{"formula": "moëloite (Pb6Sb6S17)", "xc": "r2SCAN", "formation energy per atom [eV/atom]": -0.44}
{"formula": "Ba2CoNbO6", "sg": "P4/mbm", "xc": "r2SCAN+U", "formation energy per atom [eV/atom]": -2.77}
{"formula": "monoclinic MgLiSbO4", "sg": "C2/m, #12", "xc": "r2SCAN", "formation energy per atom [eV/atom]": -2.15}
{"formula": "BaSc4Au3Sb", "sg": "P4/nmm", "xc": "r2SCAN", "formation energy per atom [eV/atom]": -0.90}
{"formula": "orthorhombic AlNa3P2", "sg": "Ibam, #72", "xc": "LAK", "formation energy per atom [eV/atom]": -0.66}
{"formula": "rhombohedral Nb2MgCaO6", "sg": "R3, #146", "xc": "r2SCAN", "formation energy per atom [eV/atom]": -2.88}
{"formula": "Hg3OCl", "sg": "I213", "xc": "r2SCAN+rVV10", "formation energy per atom [eV/atom]": -0.34}
{"formula": "orthorhombic GaPtNa", "sg": "Pnma, #62", "xc": "r2SCAN", "formation energy per atom [eV/atom]": -0.57}